Simulation summary

## interface between TaC and AlGaN$_{2}$(000$\bar{1}$)
r2SCAN meta-GGA results
interface energy: -0.51 J/m^2

## Cu1 F6 Mg1 Rh1 [P4$_{2}$nm, tetragonal]
r2SCAN meta-GGA results
average self-force constant of Cu: 101 N/m
average self-force constant of Mg: 155 N/m
average self-force constant of Rh: 484 N/m
average self-force constant of F: 112 N/m

## C3 Mo4 [Cmmm, orthorhombic]
vdW-DF-cx results
density of states N(E) averaged over approximately E$_{F}$ ± 0.2 eV: 0.432 states/eV per atom

## Cd1 Li2 S1 Se2 Si1 Te1 [Cm, monoclinic], +2.4% (001) biaxial strain, out-of-plane dimension fixed
r2SCAN meta-GGA results
wavenumber of the lowest-lying optical phonon at the Brillouin zone centre (negative if imaginary): 56.86 cm^-1
relative permittivity ε$_{r}$ (electronic contribution, averaged over directions): 5.383
n$_{∞}$ (orientational average): 2.320

## Ba1 Pt2 Zn2 [I4/mmm, tetragonal]
r2SCAN meta-GGA results
average Bader charge of Ba: 1.32 e
average Bader charge of Pt: -1.07 e
average Bader charge of Zn: 0.41 e

## Ba1 Bi1 Cu1 F7 [P$\bar{1}$, triclinic]
r2SCAN meta-GGA results
E$_{form}$: -2.83 eV/atom

## Co1 Fe1 Si1 Ti2 [Cm, monoclinic]
r2SCAN meta-GGA results
remark: the magnetic order is undecided
magnetization M: 0.41 μB/atom

## As1 Ba4 Bi1 O1 [I4mm, tetragonal], conduction electrons
HSE06 + SOC results
maximum PF/τ at 300 K: 2.5 ×10¹⁰ W/(m K² s)
maximum PF/τ at 600 K: 6.7 ×10¹⁰ W/(m K² s)
maximum PF/τ at 900 K: 16 ×10¹⁰ W/(m K² s)

## Al2 Ga1 In2 N5 [Cm, monoclinic]
DFT (PBEsol) results
remark: doubtful
static ε$_{r}$: 10.9

## Al2 In1 Pd3 Y3(131) surface [Amm2, orthorhombic], outermost layer Al, subsurface Pd
r2SCAN meta-GGA results
vacuum work function: 4.03 eV

## Pd2 S4 Th1 [I4$_{1}$/a, tetragonal]
Meep, on r2SCAN with the gap of HSE06 results
WGP extinction ratio at 248 nm: 37.9 dB
transmission of the wire grid at 248 nm: 43 %

## thortveitite-type Sc$_{2}$Si$_{2}$O$_{7}$
DFT (PBEsol) results
E$_{form}$: -3.27 eV/atom

## CH$_{5}$S [Cc, monoclinic]
r2SCAN+rVV10 results
calculated band gap E$_{g}$: 0.00 eV

## Al1 In1 Ni6 [P4/mmm, tetragonal]
r2SCAN meta-GGA results
imaginary dielectric function ε$_{2}$ (interband only) at 3 eV: 8.6
imaginary dielectric function ε$_{2}$ (interband only) at 5 eV: 7.7

## O8 Ta1 Te2 Y1 [Cmce, orthorhombic]
r2SCAN shifted to the HSE06 gap results
static refractive index n(0): 2.08
high-frequency relative permittivity: 4.33
589 nm refractive index: 2.13
double refraction at long wavelengths: 0.123
Δn at 589 nm: 0.138
Abbe value: 29

## cubic ZnSe(100) covered by bcc Cr(100), fit 2
r2SCAN+rVV10 results
remark: this method failed a lab check: work of separation
work of separation W$_{sep}$: 1.75 J/m^2

## CdHg4Se4Te [I-4m2]
Stillinger-Weber (force field) results
remark: without LO-TO splitting
highest-frequency Γ mode without LO–TO splitting: 240 cm^-1

## SrSiF6 [R-3]
r2SCAN meta-GGA results
energy above hull (E$_{hull}$): 31 meV atom⁻¹
cohesive energy E$_{c}$: 5.25 eV/atom
volumetric mass density: 3.48 g cm⁻³

## Rb2BiCo3F12 [C2/m]
r2SCAN+U results
Rb 4p electron count per atom (filled states): 6.0
mean energy of the filled rubidium 4p states measured from the valence band edge: -9.56 eV
Bi 6s electron count per atom (filled states): 1.9
mean energy of the filled bismuth 6s states measured from the valence band edge: -8.84 eV
Bi 6p electron count per atom (filled states): 0.9
mean energy of the filled bismuth 6p states measured from the valence band edge: -5.29 eV

## Ga3 Ge1 Mg1 N5 [Cmc2$_{1}$, orthorhombic]
r2SCAN meta-GGA results
E$_{form}$: -0.65 eV/atom

## Ba1 Cu1 Se1 Te2 Y1 [Cmcm, orthorhombic], neutral vacant Te site
r2SCAN+rVV10 results
change in total supercell magnetisation on introducing a vacancy: 0.00 Bohr magnetons

## LiBi4Nb3O14 [C2/c]
HSE06 hybrid DFT results
calculated E$_{g}$ (direct): 4.075 eV
observed: band gap = 3.0 eV

## Fe1 K3 S3 [P2$_{1}$/c, monoclinic]
r2SCAN+rVV10 results
principal component of the electric field gradient at the iron site: 3.71 ×10²¹ V/m²
Fe-site field-gradient asymmetry parameter: 0.43

## V4C2InSn [P-6m2]
DFT-LDA results
calculated band gap E$_{g}$: 0.00 eV

## Cr1 F5 Pd1 [C2/c, monoclinic]
r2SCAN+U results
mean atomic volume: 13.1 A^3/atom

## Ba1 K2 O7 Ta2 [I4/mmm, tetragonal], using the K$_{2}$SrTa$_{2}$O$_{7}$ cell parameters
DFT (PBEsol) results
wavenumber of the lowest-lying optical phonon at the Brillouin zone centre (negative if imaginary): 71.87 cm^-1
relative permittivity ε$_{r}$ (electronic contribution, averaged over directions): 4.312
n$_{∞}$ (orientational average): 2.076
birefringence Δn (n$_{e}$ − n$_{o}$): -0.155

## NiCu3Al4 [Cmmm]
r2SCAN meta-GGA results
mean atomic volume: 12.5 A^3/atom

## Ca1 Ir1 O6 Sr2(10$\bar{1}$) surface [P2$_{1}$/c, monoclinic], outermost layer O, subsurface O
r2SCAN meta-GGA results
local moment on the iridium atoms nearest the surface: 1.03 Bohr magnetons

## Rb2Co2PaO6 [Cm]
r2SCAN+U shifted to the HSE06 gap results
calculated E$_{onset}$ − E$_{g}$: 0.61 eV
photon energy hν at the 10 per micron onset of direct absorption: 3.33 eV
589 nm absorption coefficient due to k-conserving transitions: 0.00 per μm
theoretical maximum power conversion efficiency of a 0.5 μm thick solar cell from direct absorption: 4.6 %

## Hf1 Mo1 V1 [Imma, orthorhombic]
r2SCAN meta-GGA results
spin polarization of the current (negative for minority spin): 0.00 %
minimum plasma frequency over all directions: 3.39 eV
free-carrier plasma frequency along the direction where it is highest: 5.12 eV
product of bulk resistivity and electron mean free path: 10.2 10⁻¹⁶ Ω m²
(ρλ)_min (best transport axis): 7.4 10⁻¹⁶ Ω m²
ρλ along the worst axis: 13.3 10⁻¹⁶ Ω m²

## Au1 In3 Ni2 Y3 [P$\bar{6}$2m, hexagonal]
r2SCAN meta-GGA results
mean ε2 over 800–2500 nm (interband only, no Drude term): 24

## ScZrBi [I4/mmm]
r2SCAN meta-GGA results
E$_{form}$: -0.57 eV/atom